Computed values

Crystal; Space group; Functional; Result
C₁₂H₁₂O₇; No. 2; r2SCAN+rVV10; "H–O nearest-neighbor distance 1.01 angstrom; C–H nearest-neighbor distance 1.08 angstrom; C–O nearest-neighbor distance 1.22 angstrom; nearest-neighbour C–C distance 1.38 angstrom"
Ca₂CuO₂F₂; No. 139; r2SCAN+U; "Cu–O nearest-neighbor distance 1.92 angstrom; Ca–F nearest-neighbor distance 2.35 angstrom"
LiNpI₆; No. 162; r2SCAN+rVV10; "Np–I nearest-neighbor distance 2.93 angstrom; Li–I nearest-neighbor distance 2.94 angstrom"
FrCu₂F₆; No. 141; r2SCAN meta-GGA; "Cu–F nearest-neighbor distance 1.92 angstrom; Fr–F nearest-neighbor distance 3.15 angstrom"
RbIn₂CrBr₆; No. 14; r2SCAN+U+rVV10; "Cr–Br nearest-neighbor distance 2.52 angstrom; In–Br nearest-neighbor distance 3.14 angstrom; Rb–Br nearest-neighbor distance 3.35 angstrom"
MoAl₆; No. 63; r2SCAN meta-GGA; "nearest-neighbour Al–Al distance 2.52 angstrom; Mo–Al nearest-neighbor distance 2.56 angstrom"
KCeInSe₃; No. 11; r2SCAN+rVV10; "In–Se nearest-neighbor distance 2.70 angstrom; Ce–Se nearest-neighbor distance 2.89 angstrom; K–Se nearest-neighbor distance 3.25 angstrom"
TmNi2SbO6; R3; r2SCAN+U; "Sb–O nearest-neighbor distance 1.98 angstrom; Ni–O nearest-neighbor distance 2.03 angstrom; Tm–O nearest-neighbor distance 2.15 angstrom"
YbPuSi₂O₇; No. 5; r2SCAN+U; "Si–O nearest-neighbor distance 1.62 angstrom; Yb–O nearest-neighbor distance 2.24 angstrom; Pu–O nearest-neighbor distance 2.29 angstrom"
Rb₃SmEr₂S₆; No. 12; r2SCAN+rVV10; "Er–S nearest-neighbor distance 2.74 angstrom; Sm–S nearest-neighbor distance 2.81 angstrom; Rb–S nearest-neighbor distance 3.26 angstrom"
Cs₄Mg₃H₁₀; No. 64; r2SCAN meta-GGA; "Mg–H nearest-neighbor distance 1.89 angstrom; Cs–H nearest-neighbor distance 3.02 angstrom"
C₁₅H₁₇N₃O₂; No. 2; r2SCAN+rVV10; "C–H nearest-neighbor distance 1.08 angstrom; C–O nearest-neighbor distance 1.22 angstrom; nearest-neighbour C–C distance 1.33 angstrom; C–N nearest-neighbor distance 1.36 angstrom"